Computed values

Calculations on Lu2CI2 [R-3m, rhombohedral] with r2SCAN shifted to the HSE06 gap with spin–orbit coupling yield a refractive index for 589 nm light polarised normal to the c axis of 3.13 and a RI at 589 nm (along c) of 2.96.
With r²SCAN, we obtain for CdCaSeS [P3m1, trigonal] a magnetic moment of 0.00 μ_B/atom.